Calculated properties

At the r²SCAN level, copper cobalt gallium selenide (CuCo4GaSe8) (space group F-43m) shows a mean phonon frequency (Cu) of 130 cm-1, a mean phonon frequency (Co) of 244 cm-1, a mean phonon frequency (Ga) of 175 cm-1 and a mean phonon frequency (Se) of 181 cm-1.